Computed values

Within r²SCAN+rVV10, K3PaZr2Te6 (C2/m) is found to have a unit-cell volume of 779.5 Å³ and a number of formula units Z of 2.

Ni3Cu3Sn2 (R3m) was studied in WC, where its cell volume V (hexagonal axes) equals 320.1 Å³, its number of atoms in the cell equals 24 and its volume per atom equals 13.34 Å³.

W3TeSe5 (R3m) was studied in r²SCAN+rVV10, where its unit-cell volume (hexagonal axes) equals 578.9 Å³ and its number of atoms in the cell equals 27.

NaFeO2 (Pna21) was studied in hybrid DFT (HSE06), where its cell volume V (16 atoms) equals 218.1 Å³.

ScNi (Pm-3m) was studied in BLYP, where its unit-cell volume (2 atoms) equals 32.80 Å³ and its volume per atom equals 16.40 Å³.

Pb2HgS2I2 (C2/m) was studied in PET-MAD-S 1.6+D3(BJ) (machine-learned potential), where its unit cell volume (Z = 2) equals 451.6 Å³ and its volume per atom equals 32.26 Å³.

Ba2Pd6SiAs (R-3m) was studied in DFT (PBEsol), where its volume of the conventional unit cell (hexagonal axes) equals 622.4 Å³, its number of formula units Z equals 3 and its volume per atom equals 20.75 Å³.

Within DFT (PBEsol), Ba2SrMnS5O (I4mm) is found to have a volume of the unit cell (20 atoms) of 460.7 Å³.

SrCaMnO4 (I4mm) was studied in DFT (r2SCAN), where its volume of the unit cell (Z = 2) equals 169.7 Å³ and its volume per atom equals 12.12 Å³.

Within DFT-LDA, In2GeS (I-42d) is found to have a unit-cell volume (Z = 4) of 424.0 Å³.

Within DFT-LDA, FeSi-type CoGe is found to have a unit cell volume (8 atoms) of 92.99 Å³.

Within r²SCAN+rVV10, La6SiSe2S3 (C2/m) is found to have a unit-cell volume of 649.9 Å³, a number of formula units Z of 2 and a volume per atom of 27.08 Å³.

Within DFT (r2SCAN), CsRb3TeHI (Imm2) is found to have a volume of the unit cell (Z = 2) of 603.7 Å³ and a volume per atom of 43.12 Å³.

Hg2Ta2F11 (C2/c) was studied in DFT (r2SCAN), where its unit-cell volume (Z = 8) equals 2020 Å³.

Within DFT-LDA, defect chalcopyrite ZnGa2Se4 is found to have a unit-cell volume of 318.6 Å³ and a number of formula units Z of 2.

Mg3V2S8 (R-3m) was studied in PET-OMAD-S (machine-learned potential), where its cell volume (hexagonal axes) equals 823.2 Å³ and its number of atoms in the cell equals 39.

Within MACE-MPA-0 (machine-learned potential), InCo2AsP (Fmm2) (remark: doubtful: it relaxed to a cell whose proportions differ from the given one's by over 8%) is found to have a unit cell volume of 307.5 Å³ and a number of atoms in the cell of 20.

dolomite-type BaB2TiO6 (R-3) was studied in DFT (PBEsol), where its cell volume (hexagonal axes) equals 359.5 Å³, its number of atoms in the cell equals 30 and its volume per atom equals 11.98 Å³.

Within MS1, Pb2Sn2TeS3 (P4/mmm) is found to have a cell volume V (8 atoms) of 221.9 Å³.

Sc6Ir5Cu (Cmmm) was studied in DFT (r2SCAN), where its unit-cell volume (Z = 2) equals 398.6 Å³ and its volume per atom equals 16.61 Å³.

Ca4Mg2CoRh3 (C2) was studied in MACE-MPA-0 (machine-learned potential), where its unit cell volume equals 441.3 Å³, its number of formula units Z equals 2 and its volume per atom equals 22.07 Å³.

Within PET-OMAD-S (machine-learned potential), Pd2Ga (Pnma) is found to have a unit cell volume (12 atoms) of 171.8 Å³.

B1 YSe was studied in r²SCAN+rVV10, where its cell volume V equals 189.0 Å³, its number of formula units Z equals 4 and its volume per atom equals 23.62 Å³.

Ca2Pt2Sn (C2/c) was studied in DFT (r2SCAN), where its unit cell volume equals 451.8 Å³, its number of formula units Z equals 4 and its volume per atom equals 22.59 Å³.